First-principles data

## PrTb2ScFe8Si4C4 (space group C2/c)
r²SCAN results
transport spin polarization for the optimal current direction: 26 %
largest altermagnetic splitting between spin-up and spin-down bands: 0.39 eV
average altermagnetic spin splitting: 0.063 eV
stabilization energy of the best altermagnetic state over the best non-altermagnetic state: 42.5 meV per magnetic atom

## triclinic GaV2O5 (space group P-1)
r²SCAN+U results
remark: not an altermagnet
transport spin polarization for the optimal current direction: 0.00 %
largest altermagnetic splitting between spin-up and spin-down bands: 0.00 eV
average altermagnetic spin splitting: 0.000 eV